Simulation summary

[PET-MAD-S 1.6 (machine-learned potential)] ScTe₂ in C2/m: volume of the unit cell = 327.0 Å³, number of atoms in the cell = 12
[DFT-r2SCAN] YFe₂AlC in Cmcm: unit cell volume (Z = 4) = 287.0 Å³
[DFT-r2SCAN] wurtzite gallium nitride in P6₃mc: volume of the unit cell = 45.68 Å³, number of formula units Z = 2
[DFT-r2SCAN] FrTl₂NbSe₂S₂ in Fmm2: unit cell volume (Z = 4) = 1077 Å³
[DFT-HSE06] PtAl₄Ga in P4/mmm: conventional cell volume = 106.3 Å³, number of formula units Z = 1
[DFT-r2SCAN] K₂Ru(OH)₆ in P1̄: cell volume V (15 atoms) = 149.7 Å³
[PET-OMat-S (machine-learned potential)] Ge₅C in P3m1: conventional cell volume (Z = 1) = 119.2 Å³
[GFN1-xTB (tight binding)] B₆N₅P in P6̄m2: unit-cell volume = 121.3 Å³, number of atoms in the cell = 12